{"compound": "rhombohedral magnesium cobalt chloride (Mg3CoCl8)", "space_group": "R-3m", "method": "r2SCAN+U+rVV10", "isochoric specific heat at 298 K [J/(g K)]": 0.661}